Within r²SCAN, Al<sub>5</sub>Si<sub>3</sub> [Imma, orthorhombic] is found to have a unit cell volume of 1126 Å³ and a number of formula units Z of 8. BaSr<sub>2</sub>Sn<sub>3</sub>O<sub>9</sub> [P4/mmm, tetragonal] was studied in rigid-ion Morse (force field), where its unit cell volume (15 atoms) equals 204.8 Å³. Within PET-OMat-S (machine-learned potential), pyrite-type platinum dibismuthide is found to have a unit cell volume (Z = 4) of 319.7 Å³. Within RPBE, diamond cubic tin is found to have a unit cell volume of 305.2 Å³ and a number of atoms in the cell of 8.